Y4InCBi (Cmcm) by r2SCAN -> D(E_F) 0.11 per eV per atom